Computed values

Task: estimate the r2SCAN meta-GGA result for a (11-20) slab of Sr7Sc6ZrO18 (R-3, no. 148).
Answer: E_vac − E_VBM 5.89 eV

Q: What does r2SCAN meta-GGA give for Fe3Co4Rh (P4/mmm, no. 123)?
A: The electronic DOS at the Fermi energy is 0.72 per eV per atom.

Q: What does DFT-LDA give for Li2CdSn (F-43m, no. 216) (in the Li2MgSn lattice)?
A: The electronic DOS in a window of about ±0.2 eV centered on the Fermi energy is 0.095 states/eV per atom.

Task: estimate the DFT (PBEsol) result for Zr4GeC2S (P-6m2).
Answer: ΔE_f -1.20 eV/atom